Compound	Space group	Theory	Worst-axis ρ_0λ [×10⁻¹⁶ Ω m²]	Current spin polarisation P [%]
monoclinic Zr4CO	P2/m, #10	DFT-r2SCAN	24.0	17